With r²SCAN+rVV10, we obtain for Na2SbAsSe4 (P-1) a cell volume V of 422.6 Å³ and a number of atoms in the cell of 16.
Calculations on intermetallic Pt$_4$Rh (I4/m, No. 87) with DFT (PBEsol) yield a cell volume V (Z = 2) of 147.1 Å³.
With r²SCAN+rVV10, we obtain for Cd4TaNbN6 (C2) a cell volume V of 346.7 Å³ and a number of formula units Z of 2.
Calculations on Na$_2$SrCdSb$_2$ (sodium strontium cadmium antimonide) (P-4m2, No. 115) with r2SCAN meta-GGA yield a cell volume V of 195.6 Å³ and a number of formula units Z of 1.